First-principles data

compound & symmetry & method & result \\
\hline
Ca2PtInGaAs3(21-30) surface & P-6m2 & r²SCAN+rVV10 & surface energy per unit area 1.03 J m⁻² \\
HfTa3B4 & Pmm2 & DFT (r2SCAN) & Im ε_inter at ħω = 3 eV 14; Im ε_inter at ħω = 5 eV 12 \\